Task: estimate the r2SCAN meta-GGA result for AsO7PZn2 in Cm, #8.
Answer: hydrostatic bulk modulus 74.4 GPa

Task: estimate the r2SCAN meta-GGA result for AuCa8Zn2 in C2/m, #12.
Answer: hydrostatic bulk modulus 25.3 GPa

Q: What does r2SCAN meta-GGA give for B2Ru3Zr in P6/mmm, #191?
A: The hydrostatic bulk modulus is 267 GPa.

Q: What does r²SCAN+rVV10 give for orthorhombic P2Si in Pbam, #55?
A: The hydrostatic bulk modulus is 18.4 GPa.
When P2Si (phase not stated) is measured, the bulk modulus is 128.4 GPa (298 K).

Q: What does r2SCAN meta-GGA give for Co6Si6Zr in P6/mmm, #191?
A: The hydrostatic bulk modulus is 216 GPa.

Q: What does r²SCAN+rVV10 give for La3AsPO in P21/m?
A: The hydrostatic bulk modulus is 61.1 GPa.

Q: What does r²SCAN+rVV10 give for Sr4OI6 in P63mc?
A: The hydrostatic bulk modulus is 28.9 GPa.

Task: estimate the r2SCAN meta-GGA result for InIrO8Sc2 in Cmmm, #65.
Answer: hydrostatic bulk modulus 176 GPa

Q: What does r2SCAN meta-GGA give for LTA-type zeolite O2Si?
A: The hydrostatic bulk modulus is 43.2 GPa.
Measurements on O2Si (amorphous, vitreous silica) find a bulk modulus of 37.4 GPa (298 K).

Q: What does r²SCAN+rVV10 give for CsScGeCl6 in P312?
A: The hydrostatic bulk modulus is 16.7 GPa.

Q: What does r2SCAN meta-GGA give for Ge3La3Pd in Imm2, #44?
A: The hydrostatic bulk modulus is 70.3 GPa.

Q: What does r2SCAN meta-GGA give for CoPdZnZr2 in P21/m, #11?
A: The hydrostatic bulk modulus is 126 GPa.